DFT results

Crystal  Space group  Case  Method  Harmonic heat capacity at 298 K by a learned potential [J/(mol K)]
Sr2ZnSiS5  Pbca  -  PET-MAD, harmonic, at constant volume, on a structure that the potential relaxed and DFT didn't  200.7
In$_{2}$SnO$_{5}$  P-1  -  PET-MAD, harmonic, at constant volume, on a structure that the potential relaxed and DFT didn't  155.2
W$_{3}$C$_{2}$  Amm2  -  PET-MAD, harmonic, at constant volume, on a structure that the potential relaxed and DFT didn't  97.5
ZnHfO$_{3}$  Pc  -  PET-MAD, harmonic, at constant volume, on a structure that the potential relaxed and DFT didn't  96.0
HfNi$_{4}$As$_{4}$  C2/m  -  PET-MAD, harmonic, at constant volume, on a structure that the potential relaxed and DFT didn't  211.5
Sr3NiO4  Immm  -  PET-MAD, harmonic, at constant volume, on a structure that the potential relaxed and DFT didn't  169.6
Rb$_{2}$PbSe$_{2}$  P2$_{1}$/c  -  a learned potential, harmonic, at constant volume, without any electrons' part, on a structure that the potential relaxed and DFT didn't  122.5
CaCu$_{3}$Sn$_{4}$O$_{12}$  Im-3  -  a learned potential, harmonic, at constant volume, without any electrons' part, on a structure that the potential relaxed and DFT didn't  378
Ba$_{3}$O$_{2}$(O$_{2}$)  C2/m  -  PET-MAD, harmonic, at constant volume, on a structure that the potential relaxed and DFT didn't  156.8
pyrochlore Y$_{2}$Ge$_{2}$O$_{7}$  -  -  a learned potential, harmonic, at constant volume, without any electrons' part, on a structure that the potential relaxed and DFT didn't  199
Cu2BeGeSe4  I-42m  -  a learned potential, harmonic, at constant volume, without any electrons' part, on a structure that the potential relaxed and DFT didn't  180.8
TiGe3  P21/m  -  PET-MAD, harmonic, at constant volume, on a structure that the potential relaxed and DFT didn't  92.4
Ir4B  P21/m  -  PET-MAD, harmonic, at constant volume, on a structure that the potential relaxed and DFT didn't  109.5
Bi(IO$_{3}$)(SO$_{4}$)  P2$_{1}$/c  -  a learned potential, harmonic, at constant volume, without any electrons' part, on a structure that the potential relaxed and DFT didn't  175
Cu$_{3}$Zn$_{3}$In  P2$_{1}$/m  -  PET-MAD, harmonic, at constant volume, on a structure that the potential relaxed and DFT didn't  167.3
BaSr23Zr4O32  Cmmm  -  a learned potential, harmonic, at constant volume, without any electrons' part, on a structure that the potential relaxed and DFT didn't  1284
Zn3Sc2N4  P63/mmc  -  PET-MAD, harmonic, at constant volume, on a structure that the potential relaxed and DFT didn't  178.2
Ti$_{4}$CoIr  F-43m  -  PET-OMat, harmonic, at constant volume, on a structure that the potential relaxed and DFT didn't  139.8
La$_{5}$Y$_{2}$Ga$_{7}$O$_{21}$  R3  -  a learned potential, harmonic, at constant volume, on a structure that the potential relaxed and DFT didn't  690
NaPd$_{3}$Hg$_{5}$  P6/mmm  element: Na  a learned potential, harmonic, at constant volume, without any electrons' part, on a structure that the potential relaxed and DFT didn't  219.6
LiPd$_{2}$  R-3m  -  a learned potential, harmonic, at constant volume, without any electrons' part, on a structure that the potential relaxed and DFT didn't  67.5
Nb6Si  C2/m  -  a learned potential, harmonic, at constant volume, on a structure that the potential relaxed and DFT didn't  160.3
MnGe53  F-43m  element: Mn  a learned potential, harmonic, at constant volume, on a structure that the potential relaxed and DFT didn't  1237
SrSb2Te4  Pnma  -  PET-MAD, harmonic, at constant volume, on a structure that the potential relaxed and DFT didn't  172.2
CsAuGe2Cl6  Pa-3  -  a learned potential, harmonic, at constant volume, without any electrons' part, on a structure that the potential relaxed and DFT didn't  233
CaGaSb$_{2}$  Pbam  -  PET-MAD, harmonic, at constant volume, on a structure that the potential relaxed and DFT didn't  96.4
Cu2CoSe3  P63/mmc  -  PET-MAD, harmonic, at constant volume, on a structure that the potential relaxed and DFT didn't  140.4
U$_{3}$N$_{5}$  P-1  -  PET-OMat, harmonic, at constant volume, on a structure that the potential relaxed and DFT didn't  165.6
Ca2TiNbO6  P21/c  -  a learned potential, harmonic, at constant volume, without any electrons' part, on a structure that the potential relaxed and DFT didn't  195
Na$_{3}$Mg$_{6}$ScP$_{6}$O$_{24}$  R-3c  element: Mg  a learned potential, harmonic, at constant volume, on a structure that the potential relaxed and DFT didn't  656
Ca7PtGa16Se16S16  P2  element: Pt  a learned potential, harmonic, at constant volume, without any electrons' part, on a structure that the potential relaxed and DFT didn't  1282
BaIr2B2  I4/mmm  -  a learned potential, harmonic, at constant volume, without any electrons' part, on a structure that the potential relaxed and DFT didn't  102.0